Computed values

With r2SCAN shifted to the HSE06 gap, we obtain for Cs2NaSmF6 in Fm-3m a direct absorption onset at α = 10 μm⁻¹ of 9.90 eV, a linear absorption coefficient (direct transitions, 589 nm) of 0.00 per μm and an ideal solar conversion efficiency of a 0.5 micron thick PV cell without phonon-assisted absorption of 0.0 %.

With r2SCAN+U shifted to the HSE06 gap, we obtain for Ti2V4O9 in P-3c1 a direct absorption onset at α = 10 μm⁻¹ of 1.72 eV and an ideal solar conversion efficiency of a 0.5 micron thick PV cell without phonon-assisted absorption of 29.9 %.